Formula, Symmetry, Case, Theory, Remark, Formation energy (EF = Eg/2) [eV]
akimotoite (magnesium metasilicate), R-3, "Al substituting for Mg (AlMg), growth conditions most conducive to defect formation", r2SCAN with HSE06 band edges, further charges may be stable, 0.26
orthorhombic CoMgBO4, Pnma, "N substituting for O (NO), growth environment most conducive to this defect, lattice site 4c (0.42, 0.25, 0.25)", r2SCAN with HSE06 band edges, -, 3.25
rhombohedral GaZnAsS, R3m, "Al substituting for Zn (AlZn), growth conditions most conducive to defect formation", r2SCAN with HSE06 band edges, -, 0.40
triclinic RbZn2HP2O8, P-1, "N substituting for O (NO), Wyckoff position 2i (0.43, 0.7, 0.55), at the chemical potential limit that most favours the defect", r2SCAN with HSE06 band edges, -, 3.55
BaNbSbO6, P-31c, "Sb vacancy, in the growth that favours it most", r2SCAN with HSE06 band edges, -, 6.04
wurtzite GaN, P63mc, "Fe on Ga's site, in the growth that favours it most", r2SCAN with HSE06 band edges, -, 1.43
Ba2Ge, Pnma, "Nd on Ba's site, site 4c at 0.15 0.25 0.58, in the growth that favours it most", r2SCAN with HSE06 band edges, further charges may be stable, -0.10
monoclinic HgCu2SiSe3S, Cm, "P substituting for Si (PSi), growth conditions most conducive to defect formation", r2SCAN with HSE06 band edges, -, 1.21